Compound  Symmetry  Theory  Remark  Result
PtIn2Se5  R-3m, No. 166  r2SCAN+rVV10  -  unit cell volume (hexagonal axes, 48 atoms) 1122 Å³
LiClO4  F-43m, No. 216  GGA-PBE  -  conventional cell volume (24 atoms) 486.0 Å³; volume per atom 20.25 Å³
Ba2MnH6  Fm-3m  r²SCAN  -  unit cell volume (36 atoms) 498.6 Å³; volume per atom 13.85 Å³
Y3TiO  Pm-3m, No. 221  LAK  -  unit cell volume 117.0 Å³; number of formula units Z 1
AgAu3Hg4SeS3  P1, No. 1  r²SCAN  doubtful: it relaxed to a cell whose proportions differ from the given one's by over 8%  conventional cell volume (12 atoms) 303.8 Å³
Sr2Au2InGa5  C2  HSE  -  conventional cell volume 441.9 Å³; number of formula units Z 2
L21 NbFe2Ga  -  GGA-PBEsol  -  unit-cell volume (Z = 4) 199.4 Å³
Mg2ZnCoF8  P-1  GGA-PBEsol  -  cell volume 135.4 Å³; number of formula units Z 1
Hf5ZrO2  C2  MACE-MPA-0 (machine-learned potential)  -  volume of the unit cell 277.0 Å³; number of formula units Z 2
Pd3TaTeSe7  Pm, No. 6  HSE06+D3(BJ)  -  unit cell volume 243.7 Å³; number of atoms in the cell 12
C4H6O  C2/c, No. 15  SCAN+rVV10  -  cell volume V (132 atoms) 1047 Å³
La2MnAlO6  Pmc21, No. 26  r2SCAN+U  -  cell volume (40 atoms) 460.8 Å³